crystal & symmetry & functional & remark & result \\
\hline
TiReS$_2$Se$_2$ & P3m1 & rVV10 & - & net magnetic moment 0.29 μB/formula unit \\
CaRhBi2 & P4/nmm & r²SCAN+rVV10 & the magnetic order is undecided & magnetic moment 0.4 μB/formula unit \\
orthorhombic S$_{2}$Sc$_{3}$Si & Immm & r²SCAN & - & magnetic moment 0.00 μB/formula unit \\
RbTi2F7 & P4/mmm & r²SCAN+U & - & total magnetic moment 0.00 μB/formula unit \\
tetragonal BiO$_{4}$Ta & I4$_{1}$/amd & r²SCAN+rVV10 & - & magnetic moment per formula unit 0.00 μB \\
monoclinic O$_{2}$V & C2/m & HSE & - & magnetic moment 1.00 μB/formula unit \\
monoclinic Ba$_{2}$F$_{10}$Ni$_{3}$ & C2/m & PBE+U & - & total magnetic moment per formula unit 0.00 μB \\
stannite Cu$_{2}$FeS$_{4}$Sn & - & r²SCAN & other calculations of this phase find no net moment & net moment per formula unit 3.98 μB \\